Calculated properties

[r2SCAN] LaNiPtAl2 [P4/nmm]: N(E_F) with SOC = 0.68 per eV per atom, E_coh (SOC) = 5.04 eV atom⁻¹
[r2SCAN] CePuIr2P2 [P-3m1]: N(E_F) with SOC = 0.38 per eV per atom